Mn2Pd6Sb (space group C2/m) was studied in r2SCAN meta-GGA, where its states at the Fermi level equals 0.56 per eV per atom.

zinc orthotitanate (space group Imma) was studied in r2SCAN + spin-orbit coupling, where its undoped conductivity over relaxation time (a, 900 K) equals 8.1e-05 ×10¹⁸ per Ω m s, its undoped conductivity over relaxation time (b, 900 K) equals 6e-05 ×10¹⁸ per Ω m s and its undoped conductivity over relaxation time (c, 900 K) equals 3.7e-05 ×10¹⁸ per Ω m s.

The (102) face of EuIrSi3 (space group I4mm) was studied in r2SCAN meta-GGA, where its surface energy equals 1.48 J/m².

Mo3S4SeTe (space group Cm) (at 6 GPa) was studied in GFN1-xTB (tight binding), where its calculated band gap equals 1.05 eV.

Yttrium-site magnesium in YGaS3 (space group Ama2) (in the growth regime where the defect forms most readily) was studied in r2SCAN+rVV10 with HSE06 band edges, where its formation energy with Fermi level at valence band top (charge +1) equals 0.89 eV, its formation energy with Fermi level at valence band top (charge 0) equals 1.03 eV and its formation energy with Fermi level at valence band top (charge -1) equals 1.73 eV.

Within r2SCAN meta-GGA, CsPmSiO4 (space group P21/m) is found to have a formation energy of -3.10 eV per atom.

Within r2SCAN meta-GGA, Mg7Pt2Au2 (space group Imm2) is found to have a density of 7.93 g/cm³, an energy above competing phases of 14 meV/atom, a cohesive energy of 3.39 eV/atom and a states at Fermi level of 0.30 per eV per atom.

ZnMnTi(PO4)3 (space group Cc) was studied in r2SCAN+U, where its log moment slope with log volume equals 0.17 and its hydrostatic bulk modulus equals 135 GPa.

Within at 0 K, r2SCAN, Rb2HgSnSe4 (space group I-42m) is found to have a largest clamped Pockels coefficient r of 1.94 pm/V, a largest clamped n³r over the permittivity along the field of 2.65 pm/V and a clamped n³r in the best direction of 23.9 pm/V.

NaZnMoO4(OH) (space group Pnma) was studied in r2SCAN meta-GGA, where its formation energy equals -1.90 eV per atom.

RbMnSbCl6 (space group P312) was studied in r2SCAN+U+rVV10, where its mean electron effective mass equals 2.00 electron masses.

C14H26AuF6N10Ni2O4P (space group P-1) was studied in r2SCAN+rVV10, where its hole mass (at 12° from a) equals 5.5 m_e and its hole mass (at 15° from the normal to the ac plane) equals 9.2 m_e.

Within r2SCAN meta-GGA, W2Ga5 (space group P4/mbm) is found to have a percent change of axes for 1 percent of volume (a) of 0.37 and a percent change of axes for 1 percent of volume (c) of 0.25.

Within HSE06 hybrid DFT, francium oxide (space group R-3m) is found to have a calculated band gap of 1.67 eV.

Within r2SCAN meta-GGA, Al4SnO7 (space group Pmn21) (remark: signs depend on the cell's orientation) is found to have a second-harmonic coefficient (d33) of -0.61 pm/V, a second-harmonic coefficient (d32) of 0.33 pm/V and a second-harmonic coefficient (d31) of 0.12 pm/V.

Within r2SCAN meta-GGA, Sc2Co2Zn15 (space group R-3m) is found to have a quadrupole coupling size (Co) of 12.9 MHz and a highest NQR line (Co) of 2.73 MHz.